Computed values

r2SCAN+U+rVV10 shifted to the HSE06 gap run on trigonal nickel trichloride (P312, #149) finished: n(E ⊥ c) at 589 nm = 3.12, n (E ∥ c, λ = 589 nm) = 3.19
HSE06 + SOC run on triclinic BiInTa2O8 (P-1, #2), n-type conduction finished: peak relaxation-time-normalized power factor at 300 K = 12 ×10¹⁰ W/(m K² s), peak relaxation-time-normalized power factor at 600 K = 12 ×10¹⁰ W/(m K² s), peak relaxation-time-normalized power factor at 900 K = 12 ×10¹⁰ W/(m K² s)
DFT-HSE06 run on O-Al-Hf glass (25 at.% Al and 12.5 at.% Hf, balance O), aluminum on the hafnium site, site average (remark: this method failed its lab check; a learned potential made the glass; the carrier often lies away from the defect) finished: transition level ε(0/1−) measured from the VBM = 1.25 eV, transition level ε(0/1−) measured down from the CBM = 4.48 eV
MS-B86bl run on cubic Ti6PtIn (Pm-3, #200) finished: mean atomic volume = 17 Å3/atom